Ba2CO6Te in P-1
functional: hybrid DFT (HSE06)
calculated least direct gap: 4.42 eV